## monoclinic PdSnTe4 [No. 10]
r2SCAN+rVV10 results
stiffness matrix element C46: 11.1 GPa

## monoclinic LiYO2
r2SCAN results
stiffness matrix element C44: 56.9 GPa
stiffness matrix element C55: 61.8 GPa
stiffness matrix element C66: 49.5 GPa
stiffness matrix element C15: 35.7 GPa
stiffness matrix element C25: 3.5 GPa
stiffness matrix element C35: 24.2 GPa

## triclinic Fe23O25 [No. 2]
r2SCAN+U results
stiffness matrix element C11: 287 GPa
stiffness matrix element C12: 133 GPa
stiffness matrix element C13: 112 GPa
stiffness matrix element C22: 271 GPa
stiffness matrix element C23: 122 GPa
stiffness matrix element C33: 250 GPa

## monoclinic YScZr2P4 [No. 10]
r2SCAN results
stiffness matrix element C44: 97.2 GPa
stiffness matrix element C55: 97.1 GPa
stiffness matrix element C66: 77.4 GPa
stiffness matrix element C15: -30.0 GPa
stiffness matrix element C25: 30.2 GPa
stiffness matrix element C35: 0.2 GPa

## orthorhombic Nb3CuN [No. 63]
r2SCAN results
stiffness matrix element C11: 295 GPa
stiffness matrix element C12: 222 GPa
stiffness matrix element C13: 170 GPa
stiffness matrix element C22: 308 GPa
stiffness matrix element C23: 129 GPa
stiffness matrix element C33: 359 GPa

## triclinic Fe3Cr12S20 [No. 2]
r2SCAN results
stiffness matrix element C44: 41.5 GPa
stiffness matrix element C55: 59.8 GPa
stiffness matrix element C66: 50.7 GPa
stiffness matrix element C14: 1.1 GPa
stiffness matrix element C15: 1.9 GPa
stiffness matrix element C16: 5.5 GPa

## monoclinic Pt5Te4 [No. 14]
r2SCAN results
stiffness matrix element C46: -0.4 GPa

## cubic V6PdAs [No. 200]
r2SCAN results
stiffness matrix element C11: 357 GPa
stiffness matrix element C12: 126 GPa
stiffness matrix element C44: 83.4 GPa